* V$_2$NbC$_2$ in R$\bar{3}$m: r2SCAN volume-normalized absorption cross section of a small nanosphere in water (400–700 nm) 13 μm²/μm³, volume-normalized absorption cross section of a small nanosphere in water (700–1350 nm) 4.8 μm²/μm³
* In$_4$ZnMg$_2$Sr in R$\bar{3}$m: r2SCAN volume-normalized absorption cross section of a small nanosphere in water (400–700 nm) 8.7 μm²/μm³, volume-normalized absorption cross section of a small nanosphere in water (700–1350 nm) 2.1 μm²/μm³
* PdRh$_2$CoLa$_6$ in R3: r2SCAN volume-normalized absorption cross section of a small nanosphere in water (400–700 nm) 16 μm²/μm³, volume-normalized absorption cross section of a small nanosphere in water (700–1350 nm) 5.4 μm²/μm³
* Heusler AlZrPd$_2$ in Fm$\bar{3}$m: r2SCAN volume-normalized absorption cross section of a small nanosphere in water (400–700 nm) 18 μm²/μm³, volume-normalized absorption cross section of a small nanosphere in water (700–1350 nm) 8.7 μm²/μm³
* tungsten digermanide in Pnma: r2SCAN volume-normalized absorption cross section of a small nanosphere in water (400–700 nm) 4.6 μm²/μm³, volume-normalized absorption cross section of a small nanosphere in water (700–1350 nm) 1.9 μm²/μm³
* Y$_2$CaGeC in P4/mmm: r2SCAN volume-normalized absorption cross section of a small nanosphere in water (400–700 nm) 12 μm²/μm³, volume-normalized absorption cross section of a small nanosphere in water (700–1350 nm) 4.6 μm²/μm³
* Pt$_5$Pd$_4$Mo in P4/mmm: r2SCAN volume-normalized absorption cross section of a small nanosphere in water (400–700 nm) 11 μm²/μm³, volume-normalized absorption cross section of a small nanosphere in water (700–1350 nm) 2.2 μm²/μm³
* GaCu$_6$Ca$_{12}$ in Im$\bar{3}$: r2SCAN volume-normalized absorption cross section of a small nanosphere in water (400–700 nm) 37 μm²/μm³, volume-normalized absorption cross section of a small nanosphere in water (700–1350 nm) 7.2 μm²/μm³
* Au$_{12}$CuMg$_3$ in P4/mmm: r2SCAN volume-normalized absorption cross section of a small nanosphere in water (400–700 nm) 26 μm²/μm³, volume-normalized absorption cross section of a small nanosphere in water (700–1350 nm) 1.3 μm²/μm³
* InCu$_2$Lu$_2$ in P4/mbm: r2SCAN volume-normalized absorption cross section of a small nanosphere in water (400–700 nm) 21 μm²/μm³, volume-normalized absorption cross section of a small nanosphere in water (700–1350 nm) 4.9 μm²/μm³
* ordered YTe$_{0.25}$Se$_{0.75}$ in Pm$\bar{3}$m: r2SCAN+rVV10 volume-normalized absorption cross section of a small nanosphere in water (400–700 nm) 49 μm²/μm³, volume-normalized absorption cross section of a small nanosphere in water (700–1350 nm) 5.6 μm²/μm³
* ZrInS$_2$ in P3m1: r2SCAN+rVV10 volume-normalized absorption cross section of a small nanosphere in water (400–700 nm) 19 μm²/μm³, volume-normalized absorption cross section of a small nanosphere in water (700–1350 nm) 12 μm²/μm³
* Ga$_2$AgHf in P4/mmm: r2SCAN volume-normalized absorption cross section of a small nanosphere in water (400–700 nm) 13 μm²/μm³, volume-normalized absorption cross section of a small nanosphere in water (700–1350 nm) 5.9 μm²/μm³
* Ni$_2$TaTeSe in Pnma: r2SCAN+rVV10 volume-normalized absorption cross section of a small nanosphere in water (400–700 nm) 13 μm²/μm³, volume-normalized absorption cross section of a small nanosphere in water (700–1350 nm) 3.6 μm²/μm³
* Pb$_2$SbBr in R$\bar{3}$m: r2SCAN+rVV10 volume-normalized absorption cross section of a small nanosphere in water (400–700 nm) 7.4 μm²/μm³, volume-normalized absorption cross section of a small nanosphere in water (700–1350 nm) 1.6 μm²/μm³
* IrCa$_3$Si$_3$ in Cmcm: r2SCAN volume-normalized absorption cross section of a small nanosphere in water (400–700 nm) 17 μm²/μm³, volume-normalized absorption cross section of a small nanosphere in water (700–1350 nm) 5.8 μm²/μm³